First-principles data

Calculations on CSi<sub>4</sub> [I4<sub>1</sub>/amd, #141] with HSE yield a unit-cell volume of 313.8 Å³ and a number of formula units Z of 4.
Calculations on NaCuF2 [P4/mmm] with SevenNet-l3i5 (machine-learned potential) yield a volume of the conventional unit cell (Z = 1) of 48.42 Å³.
With r²SCAN, we obtain for MgLa<sub>2</sub>TiO<sub>6</sub> [R-3, #148] a cell volume V (hexagonal axes, Z = 3) of 364.3 Å³ and a volume per atom of 12.14 Å³.
Calculations on Ni<sub>5</sub>SiSeS [Cmcm, #63] with rev-vdW-DF2 yield a cell volume (Z = 4) of 436.6 Å³.